Calculated properties

CaIr₂Sn₂ in P4/nmm | DFT-r2SCAN | conventional cell volume (10 atoms) 214.2 Å³
Ta₃NbAs₄ in Pmm2 | DFT-r2SCAN | volume of the conventional unit cell 139.2 Å³ | number of atoms in the cell 8 | volume per atom 17.40 Å³
Ag5InSbO6 in P312 | DFT (LDA) | cell volume V 178.1 Å³ | number of formula units Z 1 | volume per atom 13.70 Å³
YThBeAl₂Si₃ in P3m1 | DFT-r2SCAN | unit cell volume (8 atoms) 156.6 Å³ | volume per atom 19.57 Å³
SeF6 in R-3 | r²SCAN+rVV10 | volume of the unit cell (hexagonal axes, 21 atoms) 269.2 Å³
sodium tin bromide in Cmc2₁ | r²SCAN+rVV10 | cell volume 631.7 Å³ | number of formula units Z 4 | volume per atom 31.58 Å³
Na₃MoO₄Cl in P4/nmm | PBE0 | unit cell volume 301.1 Å³ | number of formula units Z 2 | volume per atom 16.73 Å³
Au₂Cu₂SnSb in R3m | DFT-HSE06 | unit-cell volume (hexagonal axes, 18 atoms) 367.0 Å³
Ca2Au in I4/mmm | optB88-vdW | unit-cell volume 169.5 Å³ | number of atoms in the cell 6
TaW₂B₄ in Immm | DFT-r2SCAN | unit cell volume 137.6 Å³ | number of atoms in the cell 14 | volume per atom 9.831 Å³
CoFeO₃ in R3c | r²SCAN+U | volume of the unit cell (hexagonal axes, 30 atoms) 280.5 Å³ | volume per atom 9.350 Å³
RhPdP in P4/nmm | DFT-HSE06 | unit-cell volume (Z = 2) 84.96 Å³